| Compound | Symmetry | Functional | Remark | Net moment per formula unit [μB] |
|---|---|---|---|---|
| CuHfTaSe5 (copper hafnium tantalum selenide) | Cmc21 | r2SCAN+rVV10 | - | 0.00 |
| YPaPt4 | Amm2 | DFT (r2SCAN) | - | 0.00 |
| Ba3PdI2 (barium palladium iodide) | Immm | r2SCAN+rVV10 | - | 0.00 |
| ZrSnO3 (zirconium tin oxide) | R-3 | HSE06+D3 | - | 0.00 |
| Na2CuAgH4 (sodium copper silver hydride) | Pmn21 | HSE06+D3 | - | 0.00 |
| Cs4Mg3Cl10 (cesium magnesium chloride) | I4/mmm | r2SCAN+rVV10 | - | 0.00 |
| Al2BiAs (aluminum bismuth arsenide) | I-42d | r2SCAN+rVV10 | - | 0.00 |
| MnVO3 (manganese vanadium oxide) | Cc | r2SCAN+U | - | 0.00 |
| dicobalt boride (Co2B) | I4/mcm | MS2 | - | 2.5 |
| Fe-Co-Mn compound Fe3Co2Mn | P-3m1 | DFT (LDA) | - | 12.24 |
| MnTi2F9 (manganese titanium fluoride) | C2/m | r2SCAN+U | - | 6.0 |
| Ti-V-Ru-Ag compound TiV4RuAg2 | P4/nmm | DFT-PBEsol | - | 0.00 |
| ZnFeO2 (zinc iron oxide) | Pmmm | DFT (r2SCAN) | - | 0.00 |
| Lu2U4O13 (lutetium uranium oxide) | C2/m | DFT (r2SCAN) | - | 0.00 |
| WMoTe4 | P-6m2 | DFT (r2SCAN) | - | 0.00 |
| ZnSb2 (zinc antimonide) | P-3m1 | r2SCAN+D4 | - | 0.00 |
| V5W4S (vanadium tungsten sulfide) | Cmcm | DFT (r2SCAN) | - | 0.00 |
| SSe3V2 | Pmn21 | SCAN+rVV10 | another spin order may be lower | 2.16 |
| perovskite potassium nickel trifluoride | - | PBE0 | in its own antiferromagnetic order | 0.00 |
| NaSnS2 (sodium tin sulfide) | I-42m | DFT (r2SCAN) | - | 0.00 |
| CsRbSiTe3 | P2/m | r2SCAN+rVV10 | - | 0.00 |
| LiBaSb | Amm2 | HSEsol | - | 0.00 |
| Na4IrO4 | I4/m | DFT (r2SCAN) | - | 0.00 |
| CoPt3Pd4 | C2/m | DFT-PBEsol | - | 3.72 |